Simulation summary

V2MoTe6 (P-6m2) | DFT-LDA (remark: another spin order may be lower) | total spin moment 1.59 μB per formula unit